Calculated properties

We ran r2SCAN+U on Ni₄O₈Sr(0001) (space group R-3m) and found that its surface ionization potential (IP) is 2.63 eV. When Br₆HgKMn (space group P-31c) is calculated with r2SCAN+U+rVV10, the calculated electronic band gap Eg with SOC included is 0.00 eV.